First-principles data

compound  symmetry  method  remark  result
Ni6Rh3TaV2  C2/m  r2SCAN+rVV10  -  volume of the unit cell (Z = 2) 289.4 Å³
Fe7Pd9  I4/mmm  SevenNet-l3i5 (machine-learned potential)  not the ground state; doubtful: it relaxed to a cell whose proportions differ from the given one's by over 8%  volume of the unit cell 451.9 Å³; number of atoms in the cell 32; volume per atom 14.12 Å³
CuK5O2Pt  P4/mmm  DFT (PBEsol)  -  volume of the unit cell (9 atoms) 254.6 Å³; volume per atom 28.28 Å³
N3VZn2  Imm2  r2SCAN meta-GGA  -  volume of the unit cell (12 atoms) 136.9 Å³; volume per atom 11.41 Å³
KNaInHg  P4/nmm  DFT (PBE)  -  volume of the unit cell (Z = 2) 261.4 Å³
CaF8Li2Rh  Cmmm  r2SCAN meta-GGA  -  volume of the unit cell (24 atoms) 294.0 Å³; volume per atom 12.25 Å³
C2Si  P3m1  Tersoff (force field)  -  volume of the unit cell (6 atoms) 55.13 Å³; volume per atom 9.189 Å³
zinc-blende aluminum nitride  -  DFT (PBE)  -  volume of the unit cell 85.56 Å³; number of formula units Z 4; volume per atom 10.69 Å³
Mo3Nb5  P4/mmm  HSEsol+SOC  -  volume of the unit cell (Z = 1) 131.4 Å³
MoNb2Ru  Fm-3m  DFT (PBEsol)  -  volume of the unit cell (Z = 4) 253.3 Å³
H6MgO6Si  P1  r2SCAN meta-GGA  -  volume of the unit cell (14 atoms) 97.44 Å³; volume per atom 6.960 Å³
Al3Hf4  P6/mmm  r2SCAN meta-GGA  -  volume of the unit cell (7 atoms) 133.4 Å³
Mo2S8TiV  P-1  vdW-DF  -  volume of the unit cell (Z = 1) 240.1 Å³
Ni2Pd9S  P4/mmm  DFT (PBEsol)  -  volume of the unit cell 167.6 Å³; number of atoms in the cell 12; volume per atom 13.97 Å³
DyNiSb  F-43m  r2SCAN meta-GGA  -  volume of the unit cell (12 atoms) 253.1 Å³; volume per atom 21.09 Å³
HfO8SiSnZr  Pmmm  DFT (PBEsol)  -  volume of the unit cell 136.8 Å³; number of atoms in the cell 12
AlInN8Y6  P-42m  DFT (PBEsol)  -  volume of the unit cell 263.6 Å³; number of atoms in the cell 16
INbO2  Pnma  SevenNet-0+D3(BJ) (machine-learned potential)  -  volume of the unit cell (16 atoms) 312.7 Å³; volume per atom 19.54 Å³
tetragonal LaVO4  I41/amd  PBEsol+U  -  volume of the unit cell 359.2 Å³; number of formula units Z 4
Be24Mg6S5Se25  P-4m2  r2SCAN+rVV10  -  volume of the unit cell (60 atoms) 1089 Å³
LiZnPO4  Pna21  r2SCAN meta-GGA  -  volume of the unit cell 330.1 Å³; number of formula units Z 4
AlAs6Ga3In2  P3m1  r2SCAN meta-GGA  -  volume of the unit cell 295.8 Å³; number of formula units Z 1; volume per atom 24.65 Å³
Li4NbO12Ta3  Im-3m  r2SCAN meta-GGA  -  volume of the unit cell 485.9 Å³; number of atoms in the cell 40
H6MnNa3  R-3  B3PW91  -  volume of the unit cell (hexagonal axes, 30 atoms) 326.5 Å³; volume per atom 10.88 Å³
Al2Cu7O10  P-1  r2SCAN+U+rVV10  -  volume of the unit cell (38 atoms) 381.5 Å³
potassium telluride  P6_3/mmc  DFT-LDA  -  volume of the unit cell 203.8 Å³; number of atoms in the cell 6
Ta3WO8  C2/m  r2SCAN meta-GGA  -  volume of the unit cell (Z = 2) 277.1 Å³
MnAg3Zn4  P4/mmm  MACE-MPA-0 (machine-learned potential)  -  volume of the unit cell 124.0 Å³; number of atoms in the cell 8
Ga9La2Rh3  Cmcm  r2SCAN meta-GGA  -  volume of the unit cell 977.2 Å³; number of atoms in the cell 56
As2CaCuSr  Cmc2_1  r2SCAN meta-GGA  -  volume of the unit cell (Z = 4) 487.0 Å³; volume per atom 24.35 Å³
ordered AlP0.5As0.5  P3m1  DFT (PBEsol)  -  volume of the unit cell (4 atoms) 86.60 Å³; volume per atom 21.65 Å³
TiSe2  P-3m1  DFT (PBE)  -  volume of the unit cell (Z = 1) 73.05 Å³